## Sc3GaCN [P-3m1]
r²SCAN results
3d orbital population per Sc atom (occupied states): 1.6
occupied Sc 3d band centre relative to EF: -2.17 eV
4s orbital population per Ga atom (occupied states): 1.3
occupied Ga 4s band centre relative to EF: -5.39 eV
4p orbital population per Ga atom (occupied states): 2.2
occupied Ga 4p band centre relative to EF: -1.67 eV

## CdZnTe2 [P-4m2]
r²SCAN+rVV10 results
4d orbital population per Cd atom (occupied states): 10
band center ε_4d − E_VBM of occupied Cd states: -8.41 eV
3d orbital population per Zn atom (occupied states): 10
band center ε_3d − E_VBM of occupied Zn states: -6.86 eV
5s orbital population per Te atom (occupied states): 1.9
band center ε_5s − E_VBM of occupied Te states: -11.02 eV

## C7H10N6O8S [P-1, No. 2]
r²SCAN+rVV10 results
2p orbital population per C atom (occupied states): 2.3
band center ε_2p − E_VBM of occupied C states: -5.45 eV
1s orbital population per H atom (occupied states): 0.5
band center ε_1s − E_VBM of occupied H states: -7.61 eV
2p orbital population per O atom (occupied states): 4.5
band center ε_2p − E_VBM of occupied O states: -3.97 eV

## C7HClKNO4 [P21/c, No. 14]
r²SCAN+rVV10 results
3p orbital population per K atom (occupied states): 6.0
band center ε_3p − E_VBM of occupied K states: -11.58 eV
2p orbital population per C atom (occupied states): 2.3
band center ε_2p − E_VBM of occupied C states: -5.68 eV
2p orbital population per O atom (occupied states): 4.6
band center ε_2p − E_VBM of occupied O states: -3.96 eV

## Cs3Ta2OCl10 [I4/mmm, No. 139]
r²SCAN+rVV10 results
5p orbital population per Cs atom (occupied states): 6.0
band center ε_5p − E_VBM of occupied Cs states: -8.84 eV
5d orbital population per Ta atom (occupied states): 2.8
band center ε_5d − E_VBM of occupied Ta states: -5.51 eV
2p orbital population per O atom (occupied states): 4.7
band center ε_2p − E_VBM of occupied O states: -6.24 eV

## NbMnPd6 [P4/mmm, No. 123]
r²SCAN results
4d orbital population per Nb atom (occupied states): 3.9
occupied Nb 4d band centre relative to EF: -3.24 eV
3d orbital population per Mn atom (occupied states): 5.4
occupied Mn 3d band centre relative to EF: -3.02 eV
4d orbital population per Pd atom (occupied states): 9.3
occupied Pd 4d band centre relative to EF: -3.00 eV

## Cr2Pd8As [Immm, No. 71]
r²SCAN results
4p orbital population per As atom (occupied states): 3.3
occupied As 4p band centre relative to EF: -5.14 eV

## Nb6AlTe [Pm-3]
r²SCAN results
5p orbital population per Te atom (occupied states): 3.9
occupied Te 5p band centre relative to EF: -5.43 eV